* Cs2CaSiO4 (Cmc21): r2SCAN calculated smallest direct band-gap energy Eg,dir 3.94 eV
* HfLiRbSe3 (Cmcm, no. 63): r2SCAN+rVV10 calculated smallest direct band-gap energy Eg,dir 1.52 eV
* Sr3Ga2P4 (C2/c): HSE06 calculated smallest direct band-gap energy Eg,dir 1.88 eV
* Cd3AgCsS4 (R3m, no. 160): HSE06 calculated smallest direct band-gap energy Eg,dir 0.86 eV
* HgCuF4 (I4/mcm, no. 140): r2SCAN calculated smallest direct band-gap energy Eg,dir 1.78 eV
* SnKBr3 (R-3, no. 148): HSE06 calculated smallest direct band-gap energy Eg,dir 3.83 eV, calculated Eg (with SOC) 3.68 eV
* GaAgSiSe4 (I-4, no. 82): r2SCAN calculated smallest direct band-gap energy Eg,dir 2.28 eV
* Zn6SiO8 (I-42m, no. 121): HSE06 calculated smallest direct band-gap energy Eg,dir 3.36 eV, density 5.02 g/cm^3, decomposition energy ΔEd (compound minus competing phases) 36 meV/atom
* In2CuCsS4 (P-4m2, no. 115): HSE06 calculated smallest direct band-gap energy Eg,dir 1.50 eV
* CsCdAs (P213): PBE calculated smallest direct band-gap energy Eg,dir 0.51 eV
* AgAsSe2 (P21/c, no. 14): HSE06 calculated smallest direct band-gap energy Eg,dir 1.93 eV; vs experimental value: AgAsSe2 (rocksalt (B1), Fm-3m): band gap 0.9 eV
* Cd3MgNaP3 (Cm, no. 8): HSE06 calculated smallest direct band-gap energy Eg,dir 1.01 eV
* TlNO3 (P31, no. 144): HSE06 calculated smallest direct band-gap energy Eg,dir 4.55 eV
* FeO5S (C2/c, no. 15): r2SCAN+U calculated smallest direct band-gap energy Eg,dir 0.82 eV
* RbCs2I3 (P63/mcm, no. 193): HSEsol calculated smallest direct band-gap energy Eg,dir 4.79 eV, density 3.79 g/cm^3
* NbAu3Se4 (P-43m, no. 215): HSE06 calculated smallest direct band-gap energy Eg,dir 1.88 eV
* In2Te3 (Cc, no. 9): HSE06 calculated smallest direct band-gap energy Eg,dir 1.35 eV, density 5.45 g/cm^3; vs experimental value: In2Te3 (F-43m): smallest direct gap 1.14 eV (298 K); In2Te3 (cubic, F-43m): density 5.75 g/cm³ (298 K)
* Ir2SiS3 (P21, no. 4): HSE06 calculated smallest direct band-gap energy Eg,dir 1.45 eV
* ScCsI3 (P63/mmc, no. 194): HSE06 calculated smallest direct band-gap energy Eg,dir 1.60 eV
* Th3O5F2 (R-3m, no. 166): r2SCAN calculated smallest direct band-gap energy Eg,dir 4.59 eV
* Mn3O5 (P2/m, no. 10): r2SCAN+U calculated smallest direct band-gap energy Eg,dir 1.08 eV
* GaBaGeH (P3m1, no. 156): HSE06 calculated smallest direct band-gap energy Eg,dir 0.86 eV
* ordered In0.5Al0.5S (C2/c, no. 15): HSE06 calculated smallest direct band-gap energy Eg,dir 1.17 eV
* MgCaSi2P4 (I-4, no. 82): r2SCAN calculated smallest direct band-gap energy Eg,dir 1.68 eV
* MgMoO6Se (P213, no. 198): HSE06 calculated smallest direct band-gap energy Eg,dir 4.98 eV, density 3.51 g/cm^3
* HgThSbP (P3m1, no. 156): HSE06 calculated smallest direct band-gap energy Eg,dir 1.70 eV, density 8.13 g/cm^3, decomposition energy ΔEd (compound minus competing phases) 269 meV/atom
* MgSrH4 (Cmc21, no. 36): HSE06 calculated smallest direct band-gap energy Eg,dir 4.26 eV
* FeMn3Te4 (I-42m, no. 121): HSE06 calculated smallest direct band-gap energy Eg,dir 2.68 eV
* CrMn2SbO6 (R3, no. 146): r2SCAN+U calculated smallest direct band-gap energy Eg,dir 2.44 eV
* SnCaRb2Po4 (I-42m, no. 121): HSE06 calculated smallest direct band-gap energy Eg,dir 1.49 eV, calculated Eg (with SOC) 0.92 eV
* ordered PdI2.5Br0.5 (C2, no. 5): HSE06 calculated smallest direct band-gap energy Eg,dir 0.59 eV
* CuBiS2 (Cmc21, no. 36): HSE06 calculated smallest direct band-gap energy Eg,dir 1.62 eV; vs experimental value: CuBiS2 (Pnma): band gap 1.65 eV (approximate value)